First-principles data

CaBi₂Te₄ [R3̄m] by r2SCAN+rVV10 → volume of the unit cell (hexagonal axes, 21 atoms) 723.2 Å³
WO₃ [I4̄3m] by r2SCAN → volume of the unit cell 445.8 Å³, number of formula units Z 8
TaW₄Mo [P3̄m1] by BLYP → volume of the unit cell (Z = 1) 101.5 Å³, volume per atom 16.91 Å³
orthorhombic MgSiN2 [Pna21] by MACE-MPA-0 (machine-learned potential) → volume of the unit cell 173.8 Å³, number of formula units Z 4
Li₃MgRu₄Zn₄ [Cm] by PBEsol → volume of the unit cell (24 atoms) 318.8 Å³
Y₄GeS₄ [C2/m] by r2SCAN → volume of the unit cell 455.0 Å³, number of atoms in the cell 18
Sc₆Sb₅As [C2/m] by r2SCAN → volume of the unit cell (Z = 2) 589.9 Å³
CdZnSnO4 [Imma] by PBEsol → volume of the unit cell 355.0 Å³, number of formula units Z 4
MnBO₃ [C2/c] by r2SCAN+U → volume of the unit cell (Z = 4) 183.0 Å³
Pt3Ag [P-6m2] by r2SCAN → volume of the unit cell 62.82 Å³, number of atoms in the cell 4
MnTi₂Cl₆ [P3̄1m] by r2SCAN+U+rVV10 → volume of the unit cell 206.5 Å³, number of atoms in the cell 9, volume per atom 22.95 Å³
InS [C2/m] by PBE+D3(BJ) → volume of the unit cell 183.9 Å³, number of atoms in the cell 8
Nb8Pb [I4/mmm] by r2SCAN → volume of the unit cell 337.6 Å³, number of atoms in the cell 18
Cs₄CdCl₆ [R3̄c] by r2SCAN+rVV10 → volume of the unit cell (hexagonal axes, 66 atoms) 2315 Å³, volume per atom 35.08 Å³
ZrCoGe [Pnma] by SevenNet-0 (machine-learned potential) → volume of the unit cell (Z = 4) 188.3 Å³
TaRu [P2/m] by PBE → volume of the unit cell 96.00 Å³, number of formula units Z 3